Q: What does r2SCAN give for Ag2Rh3Zn (space group P4/mmm) (on the lattice of Ag2Cu3Zn)?
A: The frequency of the lowest Γ-point optical mode (negative values denote imaginary frequencies) is 95.53 cm⁻¹.